{"compound": "BaSrMgSe3", "space_group": "Pnma", "method": "r²SCAN+rVV10", "electron density of states mass [m_e]": 0.51, "effective density of conduction states at 300 K [per cm³]": 9.1e+18, "distance to the next conduction band [eV]": 0.14, "hole mass [m_e]": 1.3, "hole density of states mass [m_e]": 2.1, "effective density of valence states at 300 K [per cm³]": 7.7e+19}
{"compound": "Zr₄O₅N₂", "space_group": "P1", "method": "r2SCAN", "electron density of states mass [m_e]": 0.98, "effective density of conduction states at 300 K [per cm³]": 2.4e+19, "distance to the next conduction band [eV]": 0.22, "hole mass [m_e]": 2.0, "hole density of states mass [m_e]": 2.1, "effective density of valence states at 300 K [per cm³]": 7.7e+19}
{"compound": "C4H9ClN2", "space_group": "C2/c", "method": "r²SCAN+rVV10", "electron density of states mass [m_e]": 8.2, "effective density of conduction states at 300 K [per cm³]": 5.8e+20, "distance to the next conduction band [eV]": 0.00, "hole mass [m_e]": 13, "hole density of states mass [m_e]": 8.5, "effective density of valence states at 300 K [per cm³]": 6.3e+20}
{"compound": "Ca3SnH2", "space_group": "Cmcm", "method": "r2SCAN", "electron density of states mass [m_e]": 0.40, "effective density of conduction states at 300 K [per cm³]": 6.3e+18, "distance to the next conduction band [eV]": 0.66, "hole mass [m_e]": 0.52, "hole density of states mass [m_e]": 0.89, "effective density of valence states at 300 K [per cm³]": 2.1e+19}
{"compound": "BaNi₂In₈O₁₅", "space_group": "Cmc2₁", "method": "r²SCAN+U", "electron density of states mass [m_e]": 0.25, "effective density of conduction states at 300 K [per cm³]": 3.1e+18, "distance to the next conduction band of its spin [eV]": 2.07, "hole mass [m_e]": 17, "hole density of states mass [m_e]": 14, "effective density of valence states at 300 K [per cm³]": 1.3e+21}
{"compound": "LiNpO₂(AsO₄)", "space_group": "P1̄", "method": "r2SCAN", "electron density of states mass [m_e]": 2.9, "effective density of conduction states at 300 K [per cm³]": 1.2e+20, "distance to the next conduction band of its spin [eV]": 0.10, "distance to the conduction bottom of the other spin [eV]": 0.30, "hole density of states mass [m_e]": 25, "effective density of valence states at 300 K [per cm³]": 3.1e+21}
{"compound": "K₃Hg₂Cl₂F₅", "space_group": "I4/mmm", "method": "r2SCAN", "electron density of states mass [m_e]": 0.52, "effective density of conduction states at 300 K [per cm³]": 9.3e+18, "distance to the next conduction band [eV]": 1.34, "hole mass [m_e]": 2.6, "hole density of states mass [m_e]": 6.2, "effective density of valence states at 300 K [per cm³]": 3.9e+20}
{"compound": "CoO", "space_group": "R-3m", "method": "r²SCAN+U", "electron density of states mass [m_e]": 2.0, "effective density of conduction states at 300 K [per cm³]": 7.1e+19, "distance to the next conduction band of its spin [eV]": 0.17, "hole mass [m_e]": 2.9, "hole density of states mass [m_e]": 7.2, "effective density of valence states at 300 K [per cm³]": 4.9e+20}